According to r2SCAN+rVV10, the cubic BAs (111)B/trigonal Pr2O3 (0001) interface has a work of separation of 1.28 J/m², a shortest distance across of 1.35 Å and an interface dipole of 1.56 eV.
At the r2SCAN+rVV10 level, the cubic VN (100)/cubic YPd3 (100) interface shows a work of separation of 2.45 J/m², a shortest distance across of 2.12 Å and a contact potential of -0.976 eV.
According to r2SCAN+rVV10, the cubic NiAl (110)/cubic LuMg (100) interface has a work of separation of 2.84 J/m², a shortest distance across of 2.58 Å and a contact potential of 1.62 eV.
According to r2SCAN+rVV10, P-3m1 SnSe2(0001) on Pm-3m SrTiO3(100) has a work of separation of 0.420 J/m² and a shortest distance across of 3.19 Å.
At the r2SCAN+rVV10 level, the NaCl-type KH (110)/orthorhombic perovskite YScO3 (001) interface shows a work of separation of 1.06 J/m², a shortest distance across of 2.25 Å and an interface dipole of -1.90 eV.
At the r2SCAN+rVV10 level, the CsCl-type TiRe (110)/tetragonal AgInSe2 (101) interface, fit 2 (remark: this method failed a lab check: work of separation) shows a work of separation of 2.68 J/m².
At the r2SCAN+rVV10 level, the cubic ZrO2 (111)/trigonal MgI2 (0001) interface shows a work of separation of 0.247 J/m², a shortest distance across of 3.31 Å and an interface dipole of 0.0832 eV.
According to r2SCAN+rVV10, the cubic LaSn3 (100)/C49 ZrSi2 (010) interface has a work of separation of 2.18 J/m², a shortest distance across of 2.76 Å and a contact potential of 0.20 eV.